half-Heusler PtSbSc was studied in PET-OMAD-S (machine-learned potential), where its longitudinal wave velocity of the polycrystalline aggregate equals 4.354 km s⁻¹, its polycrystalline transverse sound velocity equals 2.360 km s⁻¹ and its Debye temperature from elastic wave velocities equals 284.4 K. Within PBEsol, NaCl-type calcium sulfide (+1.6% (001) biaxial strain) is found to have a longitudinal wave velocity of the polycrystalline aggregate of 6.427 km s⁻¹, a polycrystalline transverse sound velocity of 3.894 km s⁻¹ and a Debye temperature from elastic wave velocities of 451.0 K. Within PBEsol, AlAs2B (#115) (+0.5% uniaxial deformation along [100]) is found to have a longitudinal wave velocity of the polycrystalline aggregate of 6.413 km s⁻¹, a polycrystalline transverse sound velocity of 3.786 km s⁻¹ and a Debye temperature from elastic wave velocities of 475.8 K. half-Heusler AuBiCa was studied in PET-OMAD-S (machine-learned potential), where its longitudinal wave velocity of the polycrystalline aggregate equals 3.156 km s⁻¹, its polycrystalline transverse sound velocity equals 1.749 km s⁻¹ and its Debye temperature from elastic wave velocities equals 194.2 K. the Ru-Ni-Al compound RuNiAl2 (#225) was studied in PET-OMAD-S (machine-learned potential), where its longitudinal wave velocity of the polycrystalline aggregate equals 6.516 km s⁻¹, its polycrystalline transverse sound velocity equals 3.551 km s⁻¹ and its Debye temperature from elastic wave velocities equals 509.4 K. CaRbF3 (Pm-3m) was studied in PET-MAD-S 1.6+D3(BJ) (machine-learned potential), where its longitudinal wave velocity of the polycrystalline aggregate equals 5.138 km s⁻¹, its polycrystalline transverse sound velocity equals 2.805 km s⁻¹ and its Debye temperature from elastic wave velocities equals 359.5 K. As measured, it has a longitudinal speed of sound of 5.028 km/s (perovskite, 298 K, Hill average of measured single-crystal constants, ultrasonic pulse), a transverse speed of sound of 2.821 km/s (perovskite, 298 K, Hill average of measured single-crystal constants, ultrasonic pulse) and a Debye temperature of 358.7 K (perovskite, 298 K, from elastic constants, Hill average of measured single-crystal constants, ultrasonic pulse). Within PET-OMAD-S (machine-learned potential), the Li-Rh-In compound LiRhIn2 (#225) is found to have a longitudinal wave velocity of the polycrystalline aggregate of 4.176 km s⁻¹, a polycrystalline transverse sound velocity of 2.112 km s⁻¹ and a Debye temperature from elastic wave velocities of 276.5 K. Within PBEsol, the Sc-Ag-Rh compound Sc4AgRh3 (#229) is found to have a longitudinal wave velocity of the polycrystalline aggregate of 4.996 km s⁻¹, a polycrystalline transverse sound velocity of 2.176 km s⁻¹ and a Debye temperature from elastic wave velocities of 285.1 K. InAl2BN4 (P-42m) (+1% uniaxial strain along [001]) was studied in PBEsol, where its longitudinal wave velocity of the polycrystalline aggregate equals 8.717 km s⁻¹, its polycrystalline transverse sound velocity equals 4.947 km s⁻¹ and its Debye temperature from elastic wave velocities equals 753.9 K. NiH (nickel hydride) (#225) was studied in PET-OMAD-S (machine-learned potential), where its longitudinal wave velocity of the polycrystalline aggregate equals 6.884 km s⁻¹, its polycrystalline transverse sound velocity equals 3.616 km s⁻¹ and its Debye temperature from elastic wave velocities equals 656.1 K. Measurements on it find a Debye temperature of 366 K. Within PBE, zinc-blende AlAs (F-43m) is found to have a longitudinal wave velocity of the polycrystalline aggregate of 5.791 km s⁻¹, a polycrystalline transverse sound velocity of 3.332 km s⁻¹ and a Debye temperature from elastic wave velocities of 384.3 K. When AlAs (F-43m) is measured, the longitudinal speed of sound is 5.7 km/s (approximate, derived from GaAs/AlAs superlattice line frequencies with elastic model, along growth axis, Raman folded acoustic phonons) and the Debye temperature is 417 K (cubic, 300 K). Within GFN1-xTB (tight binding), ordered CuBr0.25Cl0.75 (#215) is found to have a longitudinal wave velocity of the polycrystalline aggregate of 4.177 km s⁻¹, a polycrystalline transverse sound velocity of 1.711 km s⁻¹ and a Debye temperature from elastic wave velocities of 206.8 K.